Simulation summary

[r2SCAN+rVV10] AuYSrTe2S (Cmcm, #63): mean atomic volume = 27.2 Å3/atom
[DFT (r2SCAN)] Hf3Sc (Pmmn, #59): mean atomic volume = 22.6 Å3/atom
[r2SCANh] BaGe2O5 (C2/c, #15): mean atomic volume = 12.8 Å3/atom
[DFT (r2SCAN)] HfCrLi2S4 (P2/m, #10): mean atomic volume = 17.4 Å3/atom
[r2SCAN+rVV10] Ba5Sb2 (C2/c, #15): mean atomic volume = 47.4 Å3/atom
[r2SCAN0] MoHfO4 (P2/c, #13): mean atomic volume = 11.7 Å3/atom
[DFT (r2SCAN)] NbTa4Ge3 (I4/mcm, #140): mean atomic volume = 16.6 Å3/atom
[DFT (r2SCAN)] Sc2BiO2 (I4/mmm): mean atomic volume = 17.1 Å3/atom
[SG4] Mo5V3 (P4/mmm, #123), (001) plane strained biaxially by -1%: mean atomic volume = 14.2 Å3/atom
[DFT (PBEsol)] SnInAs (F-43m, #216): mean atomic volume = 27.7 Å3/atom
[DFT (r2SCAN)] AlInSc2N4 (R-3m, #166), (0001) plane strained biaxially by -0.75%: mean atomic volume = 10.8 Å3/atom
[r2SCAN+rVV10] K4U3Se9 (P321): mean atomic volume = 31.7 Å3/atom
[r2SCAN+rVV10] K3AcU2Te6 (C2/m): mean atomic volume = 38.4 Å3/atom
[r2SCAN+U] SrTiO2 (P4/nmm): mean atomic volume = 14.8 Å3/atom
[rev-vdW-DF2] SiI3At (Pmn2_1, #31), under an applied pressure of 2 GPa: mean atomic volume = 36.7 Å3/atom
[optB88-vdW] RuCoCaGe2 (I-4m2, #119): mean atomic volume = 17.6 Å3/atom
[DFT (r2SCAN)] In4CaSr2Ba (R-3m, #166): mean atomic volume = 33.5 Å3/atom
[r2SCAN+rVV10] GaAuCu2Te4 (I-42m, #121): mean atomic volume = 26.8 Å3/atom
[DFT (LDA)] AlGaLi2Se4 (I-42m, #121): mean atomic volume = 22.0 Å3/atom
[DFT (r2SCAN)] PtIrMgB (Amm2, #38): mean atomic volume = 13.2 Å3/atom
[DFT (r2SCAN)] Nb2TaB2 (P4/mbm, #127): mean atomic volume = 12.7 Å3/atom
[HSE06+D3(BJ)] C8H9NSe (P-1, #2), under an applied pressure of 1 GPa: mean atomic volume = 9.6 Å3/atom
[DFT (r2SCAN)] AlZn5Ti2 (Pbam, #55): mean atomic volume = 14.7 Å3/atom